First-principles data

Q: What does HSE06 give for TbDyAg2Te4 (Cmm2) (remark: 4f levels left out)?
A: The calculated energy gap is 1.42 eV.

Task: estimate the r²SCAN result for monoclinic Fe2Al9 (P2_1/c, monoclinic).
Answer: density of states at the Fermi energy 0.31 per eV per atom

Q: What does HSE06 give for monoclinic LaFeGe2O7 (P2_1/c, monoclinic)?
A: The optical permittivity ε_opt is 3.71, the real part of the refractive index is 1.93, the linear birefringence is 0.102, the reflectance in the transparent region below the gap is 0.100 and the optical polarizability is 16.2 Å³ per formula unit.

Task: estimate the TM result for Si substituting for Al (site 2 of 6) in AgCu3Al6 (P3m1) (1 in 18).
Answer: near-Fermi-level density of states (DOS, window half-width ≈ 0.4 eV) 0.293 states/eV per atom

Q: What does r²SCAN give for half-Heusler ScPdSb (F-43m, cubic)?
A: The electron polaron coupling constant α is 0.222, the electron polaron binding energy E_p is 6.1 meV, the electron polaron effective mass is 0.87 m₀, the Fröhlich electron-phonon coupling parameter for holes is 0.140, the hole-polaron binding energy E_b is 3.8 meV and the polaron-renormalized hole effective mass is 0.39 m₀.

Task: estimate the r2SCAN + SOC result for positive charge carriers (holes) in tetragonal LaTaO4 (I4_1/a, tetragonal).
Answer: Seebeck coefficient (1e+18 cm⁻³ doping, 300 K) 777 μV K⁻¹, Seebeck coefficient (1e+19 cm⁻³ doping, 300 K) 579 μV K⁻¹, Seebeck coefficient (1e+20 cm⁻³ doping, 300 K) 381 μV K⁻¹ and Seebeck coefficient (1e+21 cm⁻³ doping, 300 K) 186 μV K⁻¹

Q: What does derived from HSE06, and from the study of self-trapping (r2SCAN, with the carrier's self-interaction removed), with any spin-orbit correction give for zircon (ZrSiO4)?
A: The calculated band gap (including any spin-orbit correction) minus the self-trapped electron level depth is 5.14 eV.

Task: estimate the HSE06 result for rhombohedral CaSn2I6 (R-3m, rhombohedral).
Answer: calculated energy gap 2.54 eV

Task: estimate the r2SCAN+rVV10 with HSE06 band edges result for the BAs(110) [F-43m]/TlI(010) [Cmcm] heterointerface.
Answer: valence band offset (BAs relative to TlI) 1.28 eV

Task: estimate the HSE06 + SOC result for GaAs0.75P0.25/Si0.125Ge0.875 on Ge(110) (remark: this method failed a lab check: barrier for electrons).
Answer: conduction band offset (Si0.125Ge0.875 relative to GaAs0.75P0.25) -0.130 eV

Task: estimate the r2SCAN+U shifted to the HSE06 gap result for BaFeF4 (Cmc21).
Answer: refractive index in the long-wavelength limit 1.56, optical permittivity ε_opt 2.42, refractive index at a wavelength of 589 nm 1.57, double refraction at long wavelengths 0.021, 589 nm birefringence 0.023 and Abbe number (ν_d) 69

Q: What does r2SCAN + SOC give for hexagonal Sc3Zr3MnAs2 (P-62m, hexagonal)?
A: The orbital moment μ_L of Zr for b-axis magnetisation is -0.003 μ_B.

Task: estimate the GAM result for CuAuAl2O4 (P-6m2) (1 + 1 superlattice).
Answer: effective mass of electrons 0.62 m₀

Task: estimate the PBEsol result for cubic CdO2 (Pa-3) (-3.6% biaxial strain in the (110) plane, other dimensions held).
Answer: lowest zone-center optical phonon frequency (negative if imaginary) 64.44 cm⁻¹, mean high-frequency relative permittivity 4.452 and direction-averaged n(0) 2.110

Q: What does r2SCAN+rVV10 give for I4/mcm W5Si3(100) on F-43m SiC(100) (remark: this method failed a lab check: work of separation)?
A: The work of separation is 3.70 J/m^2.

Task: estimate the r²SCAN result for monoclinic Zn11Ga17Al (Cm, monoclinic).
Answer: density of states at the Fermi energy 0.30 per eV per atom

Q: What does r²SCAN give for tetragonal WRe (P4_2/mmc, tetragonal)?
A: The magnetic moment per atom is 0.00 μB per atom.

Q: What does r²SCAN give for rhombohedral VFe4AlSi2 (R-3m, rhombohedral)?
A: The hole effective mass in the ab plane is 0.69 m₀ and the hole mass parallel to the c-axis is 0.72 m₀.

Task: estimate the LDA result for tetragonal K3In2Br5 (I4/mmm, tetragonal).
Answer: effective mass of electrons 0.28 m₀

Q: What does Slack's formula on r2SCAN's elastic constants give for chalcopyrite MgSiAs2 (I-42d)?
A: The κ_L (Slack, 300 K) is 5.3 W/(m K).

Q: What does r2SCAN with HSE06 band edges give for Zr6FeAl2 on Ge(111) (remark: this method failed its lab check)?
A: The barrier height Φ_Bn is 0.47 eV and the barrier height Φ_Bp is 0.18 eV.

Task: estimate the r2SCAN+rVV10 result for triclinic SbI5Cl6 (P-1, triclinic).
Answer: energy of cohesion 2.00 eV/atom, ρ 3.78 g/cm^3 and formation energy per atom including spin-orbit coupling -0.504 eV/atom

Task: estimate the r²SCAN result for orthorhombic CaAg6In6 (Immm, orthorhombic).
Answer: density of states at the Fermi energy 0.33 per eV per atom

Task: estimate the r²SCAN result for tetragonal Mg14CdZnO16 (P4/mmm, tetragonal).
Answer: magnetic moment per atom 0.00 μB per atom

Task: estimate the r²SCAN result for the orthorhombic K3AsS4 (111) surface (Pnma, orthorhombic).
Answer: γ_surf 0.25 J/m^2

Task: estimate the r2SCAN with HSE06 band edges result for a vacancy on the Hf sublattice in tetragonal Ba3Hf2O7 (I4/mmm, tetragonal) (under the most favorable growth conditions for the defect).
Answer: charge-state 0 formation energy (E_F at the VB maximum) 6.05 eV, charge-state -3 formation energy (E_F at the VB maximum) 10.01 eV and charge-state -4 formation energy (E_F at the VB maximum) 12.02 eV

Task: estimate the r²SCAN result for triclinic Ca2Al4Se3S5 (P1, triclinic).
Answer: mean high-frequency relative permittivity 4.788 and direction-averaged n(0) 2.188

Task: estimate the r²SCAN result for triclinic Rb4H4Te2O10·10H2O (P-1, triclinic).
Answer: calculated direct band gap with SOC 4.06 eV

Task: estimate the HSE06 result for Be incorporated on the Ga sublattice next to a vacancy on the Ga sublattice in wurtzite GaN (P6_3mc, hexagonal) (remark: Be_Ga–v_Ga(0) can rearrange into a lower defect; Be_Ga–v_Ga can rearrange into a lower defect).
Answer: pairing energy for (Be_Ga-V_Ga)^× from Be_Ga′ + V_Ga^• (positive means attraction) 0.61 eV

Task: estimate the PBEsol result for tetragonal Zr3Al2 (P4_2/mnm, tetragonal).
Answer: ω_log 9.7 meV, intrinsic London penetration depth 109 nm, clean-limit coherence length 19 nm, superconducting gap anisotropy on the Fermi surface 78 % and product λ⟨ω²⟩ of EPC constant and mean square phonon frequency 187 meV²

Task: estimate the r²SCAN result for monoclinic Ba2LaNbO6 (C2/m, monoclinic).
Answer: rigidity modulus 44.2 GPa, Young's modulus 119 GPa, Poisson's ratio 0.35, ρ 6.18 g/cm^3, incompressibility K 129 GPa and A_U 0.95

Q: What does r2SCAN+rVV10 give for trigonal SrAg2TeSe (P3m1, trigonal)?
A: The distance to the convex hull is 82 meV per atom, the energy of cohesion is 3.62 eV/atom, the ρ is 6.37 g/cm^3 and the formation energy per atom including spin-orbit coupling is -0.916 eV/atom.